Q: What does r²SCAN give for FeNi2 (Cmcm)?
A: The DOS at the Fermi level is 0.99 per eV per atom.

Task: estimate the r²SCAN result for Y12Co6Sn (Im-3).
Answer: volume per atom 24.2 A^3/atom

Q: What does r²SCAN give for ZrMnGe2 (Pbam, orthorhombic)?
A: The distance between nearest germanium atoms is 2.48 angstrom, the minimum Mn–Ge interatomic distance is 2.48 angstrom and the minimum Zr–Ge interatomic distance is 2.76 angstrom.

Task: estimate the r²SCAN result for CaAg2Ge (P4/nmm, tetragonal).
Answer: formation energy from the elements -0.33 eV/atom

Task: estimate the r²SCAN result for SrMn2C2 (I4/mmm, tetragonal).
Answer: interband ε2 at 0.5 eV 17, interband ε2 at 0.75 eV 13, interband ε2 at 1 eV 13, interband ε2 at 1.25 eV 14, interband ε2 at 1.5 eV 9.9 and interband ε2 at 2 eV 11

Experiment gives unstrained ZrN (fcc, Fm-3m) a resistivity of 21 μΩ cm.
Q: What does r²SCAN give for B1 ZrN (biaxial ε∥ = +1.6%, (110) plane)?
A: The bulk resistivity at room temperature is 16.2 micro-ohm cm.

Task: estimate the r2SCAN+rVV10 result for HgAsP (C2, monoclinic) (remark: metallic, and in good metals electrons carry most of the heat).
Answer: K/G 2.46, vl 2.63 km/s, transverse elastic wave velocity vt 1.35 km/s, Debye sound velocity vD 1.51 km/s, T_Debye 160 K and theoretical minimum κL 0.37 W/(m·K)

Q: What does r²SCAN give for Ca2PCl (R-3m, rhombohedral)?
A: The formation energy from the elements is -1.93 eV/atom.

Task: estimate the r²SCAN result for La2ZnIn3 (Cm, monoclinic).
Answer: average Bader charge of La 1.29 e, average Bader charge of Zn -0.46 e and average Bader charge of In -0.71 e

Task: estimate the AM05 result for HgCd2Sn2Te5 (Imm2, orthorhombic) (remark: doubtful).
Answer: electronic DOS in a window of about ±0.2 eV centered on the Fermi energy 0.279 states/eV per atom

Task: estimate the r2SCAN+rVV10 result for K2SiP2 (Ibam, orthorhombic) (absolute temperature 300 K).
Answer: 3rd-order/2nd-order force ratio in percent for thermal displacements with classical statistics 20, Γ_4ph as a percentage of Γ_total for heat-carrying phonons 10 and percentage of lattice thermal conductivity from wave-like tunnelling 6

Task: estimate the HSE result for As on a lattice site paired with N on a lattice site in cubic diamond (C) (remark: shallow levels aren't counted).
Answer: highest thermodynamically stable charge state 2 e and lower limit of the stable charge-state range 0 e

Q: What does r²SCAN give for Co3Si (Pm-3m, cubic) (magnetic ordering: ferromagnetic)?
A: The magnetization M is 1.13 μB/atom.

Q: What does r2SCAN with spin–orbit coupling give for RbMnP (P4/nmm)?
A: The MAE/V is 0.33 MJ/m³ and the magnetic anisotropy ΔE is 0.15 meV per magnetic atom.

Q: What does Boltzmann equation in r2SCAN+rVV10 give for CsKAl2O4 (Pbca) (temperature: 300)?
A: The mode-averaged phonon linewidth normalized by frequency at 300 K in r2SCAN with van der Waals corrections is 4.9 % and the off-diagonal share of the phonon thermal conductivity at 300 K (r2SCAN including dispersion interactions) is 50 %.

Task: estimate the HSE result for Zr3RhNi2 (P4/mmm, tetragonal) (remark: doubtful: this method may have relaxed the cell to another structure than the given one).
Answer: lowest zone-center optical phonon frequency (negative if imaginary) 49.33 cm⁻¹

Task: estimate the r²SCAN result for hexagonal Ti5Si3 (absolute temperature 600 K).
Answer: frequency below which phonons contribute 50% of κL 108 cm⁻¹ and frequency below which phonons contribute 90% of κL 256 cm⁻¹

Task: estimate the TASK result for Pb2CdO3 (I4/mmm).
Answer: computed VBM–CBM gap 2.23 eV

Q: What does r²SCAN give for Y2CrO6 (C2/c)?
A: The phonon contribution to the Helmholtz free energy (T = 50 K) is 69 meV/atom, the phonon contribution to the Helmholtz free energy (T = 100 K) is 67 meV/atom, the phonon contribution to the Helmholtz free energy (T = 200 K) is 57 meV/atom, the phonon contribution to the Helmholtz free energy (T = 298 K) is 40 meV/atom, the phonon contribution to the Helmholtz free energy (T = 600 K) is -49 meV/atom and the phonon contribution to the Helmholtz free energy (T = 1000 K) is -223 meV/atom.

Task: estimate the r²SCAN result for Ca3La3(BO3)5 (P63mc, hexagonal).
Answer: dimensionless Fröhlich hole–phonon coupling constant 4.56, hole polaron stabilization energy 280 meV, effective mass of the hole polaron 5.3 mₑ and mean polar LO phonon energy 57 meV

Q: What does r²SCAN give for AgPd2(PO4)2 (Fddd, orthorhombic) (absolute temperature 300 K)?
A: The κL is 5.5 W/(m·K), the κL (isotopically pure) is 5.5 W/(m·K), the lattice thermal conductivity at a grain size of 100 nm is 3.4 W/(m·K), the lattice thermal diffusivity is 2.3 mm²/s, the CV/V is 2.41 MJ/(m³ K) and the heat-capacity-weighted anharmonic linewidth-to-frequency ratio in percent is 1.6.

Task: estimate the r²SCAN result for BaCaCuO3 (C2/m, monoclinic) (absolute temperature 600 K).
Answer: median mean free path of heat carriers 10 nm, median group speed of heat-conducting phonon modes 2.8 km/s and median τ of heat-carrying phonons 3.5 ps

Q: What does r²SCAN give for V6PtAl5 (Immm, orthorhombic) (remark: The state that began with all its spins parallel has lost its moments, and lies 135 meV per spin above this order in r2SCAN, which is far less than parallel spins do in the model. So its spins don't follow the model, and none of these values can be relied on)?
A: The AFM–PM transition temperature TN is 1570 K, the molecular-field ordering temperature is 2110 K, the TCW is -1660 K, the magnon band width is 708 meV, the maximum magnon velocity is 190 km/s and the smallest spin wave velocity is 150 km/s.

Task: estimate the r²SCAN result for Ag3Zn4Al2 (C2/m, monoclinic).
Answer: (ρλ)_max (worst transport axis) 14.6 ×10⁻¹⁶ Ω m²

Q: What does r²SCAN give for Mn3Co4As (I4/mmm, tetragonal)?
A: The formation energy from the elements is -0.20 eV/atom.

Q: What does r2SCAN with spin–orbit coupling give for BaMgBiF (P4/nmm, tetragonal) (remark: The undoped crystal's own electrons and holes change the coefficient by 10 μV/K or more up to 10¹⁸ per cm³ at 900 K, and the second set's often at heavier doping and lower temperature too. Those values hang on the gap, and on giving electrons and holes the same relaxation time. r2SCAN usually makes a gap too narrow. HSE06 gives these bands a gap of 0.90 eV)?
A: The number density of carriers of each sign without doping at 600 K is 1.3e+16 cm⁻³ and the number density of carriers of each sign without doping at 900 K is 3.6e+17 cm⁻³.

Q: What does HSE give for Li2SbBS4 (Pmn21)?
A: The computed smallest direct gap is 2.27 eV, the computed band gap with SOC is 1.77 eV and the computed min. direct gap (incl. SOC) is 2.13 eV.

Q: What does r²SCAN give for ZnAlSbTe (Pmm2, orthorhombic)?
A: The shear modulus of elasticity is 28 GPa and the modulus of elasticity is 71 GPa.

Task: estimate the r²SCAN result for Sc3Ir2Ga (P4/mmm, tetragonal).
Answer: elastic modulus c11 161 GPa, elastic modulus c12 144 GPa, elastic modulus c13 109 GPa, elastic modulus c33 164 GPa, elastic modulus c44 86.0 GPa and elastic modulus c66 81.4 GPa

Q: What does HSE06+D3 give for C6F8O4 (P-1) (+3% uniaxial strain along [100])?
A: The lattice parameter a is 4.616 angstrom, the cell length b is 5.266 angstrom, the unit cell dimension c is 9.943 angstrom, the mass density is 2.103 g/cm^3, the mean NN distance is 1.302 angstrom and the shortest O–neighbor distance in the first coordination shell is 1.195 angstrom.

Q: What does r²SCAN give for Al2IrO6 (P42/mnm, tetragonal) (remark: only rough, in a semimetal)?
A: The Ep,mid/Ep,max of the three principal plasma energies is 0.93.

Q: What does r²SCAN give for Rb4KCd3F12 (Im-3m)?
A: The average Bader charge of Rb is 0.92 e, the average Bader charge of K is 0.88 e, the average Bader charge of Cd is 1.54 e and the average Bader charge of F is -0.76 e.